TiPd6Au2 (Fmmm)
functional: r2SCAN meta-GGA
Ti-site V<sub>zz</sub>: 0.66 ×10²¹ V/m²
(V<sub>xx</sub> − V<sub>yy</sub>)/V<sub>zz</sub> at the Ti site: 0.67
absolute value of the nuclear quadrupole coupling constant of titanium: 3.96 MHz
highest Ti NQR frequency: 0.809 MHz

monoclinic sodium chromium hafnium sulfide (Na<sub>2</sub>CrHf<sub>2</sub>S<sub>6</sub>) (C2/m)
functional: r2SCAN meta-GGA
Na-site V<sub>zz</sub>: -0.35 ×10²¹ V/m²
(V<sub>xx</sub> − V<sub>yy</sub>)/V<sub>zz</sub> at the Na site: 0.10
absolute value of the nuclear quadrupole coupling constant of sodium: 0.876 MHz
highest Na NQR frequency: 0.439 MHz
Cr-site V<sub>zz</sub>: 6.74 ×10²¹ V/m²
(V<sub>xx</sub> − V<sub>yy</sub>)/V<sub>zz</sub> at the Cr site: 0.30

orthorhombic LaMgNiGa<sub>2</sub> intermetallic (Imm2)
functional: r2SCAN meta-GGA
La-site V<sub>zz</sub>: 11.6 ×10²¹ V/m²
(V<sub>xx</sub> − V<sub>yy</sub>)/V<sub>zz</sub> at the La site: 0.29
absolute value of the nuclear quadrupole coupling constant of lanthanum: 57.6 MHz
highest La NQR frequency: 12.2 MHz
Mg-site V<sub>zz</sub>: 0.63 ×10²¹ V/m²
(V<sub>xx</sub> − V<sub>yy</sub>)/V<sub>zz</sub> at the Mg site: 0.76

Ra2OsO6 (Fm-3m)
functional: r2SCAN meta-GGA
Ra-site V<sub>zz</sub>: 0.00 ×10²¹ V/m²
Os-site V<sub>zz</sub>: 0.00 ×10²¹ V/m²
O-site V<sub>zz</sub>: 0.86 ×10²¹ V/m²
(V<sub>xx</sub> − V<sub>yy</sub>)/V<sub>zz</sub> at the O site: 0.00
absolute value of the nuclear quadrupole coupling constant of oxygen: 0.533 MHz
highest O NQR frequency: 0.160 MHz

orthorhombic scandium molybdenum oxide (ScMoO<sub>4</sub>) (Pbcn)
functional: r2SCAN+U
Sc-site V<sub>zz</sub>: 3.16 ×10²¹ V/m²
(V<sub>xx</sub> − V<sub>yy</sub>)/V<sub>zz</sub> at the Sc site: 0.63
absolute value of the nuclear quadrupole coupling constant of scandium: 16.8 MHz
highest Sc NQR frequency: 3.46 MHz
Mo-site V<sub>zz</sub>: -8.56 ×10²¹ V/m²
(V<sub>xx</sub> − V<sub>yy</sub>)/V<sub>zz</sub> at the Mo site: 0.40

Cu3Mg2SbO6 (R-3c)
functional: r2SCAN meta-GGA
Cu-site V<sub>zz</sub>: -8.24 ×10²¹ V/m²
(V<sub>xx</sub> − V<sub>yy</sub>)/V<sub>zz</sub> at the Cu site: 0.09
absolute value of the nuclear quadrupole coupling constant of copper: 43.8 MHz
highest Cu NQR frequency: 21.9 MHz
Mg-site V<sub>zz</sub>: 0.98 ×10²¹ V/m²
(V<sub>xx</sub> − V<sub>yy</sub>)/V<sub>zz</sub> at the Mg site: 0.00

tetragonal thorium nickel aluminum silicide (ThNiAl<sub>4</sub>Si<sub>2</sub>) (P4/mmm)
functional: r2SCAN meta-GGA
Th-site V<sub>zz</sub>: 21.6 ×10²¹ V/m²
(V<sub>xx</sub> − V<sub>yy</sub>)/V<sub>zz</sub> at the Th site: 0.00
absolute value of the nuclear quadrupole coupling constant of thorium: 1621 MHz
highest Th NQR frequency: 486 MHz
Ni-site V<sub>zz</sub>: 3.41 ×10²¹ V/m²
(V<sub>xx</sub> − V<sub>yy</sub>)/V<sub>zz</sub> at the Ni site: 0.00

tetragonal MgPt<sub>6</sub>In intermetallic (P4/mmm)
functional: r2SCAN meta-GGA
Mg-site V<sub>zz</sub>: -0.09 ×10²¹ V/m²
(V<sub>xx</sub> − V<sub>yy</sub>)/V<sub>zz</sub> at the Mg site: 0.00
absolute value of the nuclear quadrupole coupling constant of magnesium: 0.444 MHz
highest Mg NQR frequency: 0.133 MHz
In-site V<sub>zz</sub>: 1.10 ×10²¹ V/m²
(V<sub>xx</sub> − V<sub>yy</sub>)/V<sub>zz</sub> at the In site: 0.00